{"compound": "LaMnSe3", "space_group": "Pnma", "method": "r2SCAN", "unit cell volume (Z = 4) [Å³]": 464.6}
{"compound": "KNbSe2", "space_group": "P63/mmc", "method": "r²SCAN+rVV10", "unit cell volume (Z = 2) [Å³]": 180.7}
{"compound": "Mg3LiAu2", "space_group": "P-3m1", "method": "MACE-MPA-0 (machine-learned potential)", "unit cell volume [Å³]": 108.0, "number of formula units Z": 1, "volume per atom [Å³]": 18.00}
{"compound": "LaNiBi2", "space_group": "P4/nmm", "method": "PBEsol", "unit cell volume (Z = 2) [Å³]": 201.8}
{"compound": "KLiCdSe2", "space_group": "I-4m2", "method": "r2SCAN", "unit cell volume (Z = 2) [Å³]": 260.1}
{"compound": "KCdCO3H", "space_group": "P-6m2", "method": "vdW-DF-cx", "unit cell volume [Å³]": 92.75, "number of formula units Z": 1}
{"compound": "HfMn2C2", "space_group": "P63/mmc", "method": "r2SCAN", "unit cell volume (Z = 2) [Å³]": 112.9}
{"compound": "CdSnO2", "space_group": "Imma", "method": "PBE+D3(BJ)", "unit cell volume (16 atoms) [Å³]": 272.7}